PBEsol+DMFT predicts that Nb₂SiC [P6₃/mmc] has a γ_el of 3.272 mJ/(mol K²). r²SCAN+rVV10 gives CuNb4Te2Se6 [C2/m] an energy above the ground-state hull of 42 meV per atom, a cohesive energy of 4.84 eV/atom, a density of states at the Fermi energy of 0.45 per eV per atom, a bare linear specific-heat coefficient γ_b of 13.9 mJ/(mol K²), a D_calc of 6.76 g/cm3 and a formation energy with SOC of -0.809 eV/atom. PBEsol+DMFT gives CuFe₂Hf₃(1 1 0) surface [P4/mmm] (4.4 Å thin film) a γ_el of 16.992 mJ/(mol K²). r2SCAN predicts that CaGa5 [Immm] has an energy above the ground-state hull of 95 meV per atom, a cohesive energy of 2.97 eV/atom, a density of states at the Fermi energy of 0.29 per eV per atom, a bare linear specific-heat coefficient γ_b of 4.14 mJ/(mol K²) and a D_calc of 5.43 g/cm3.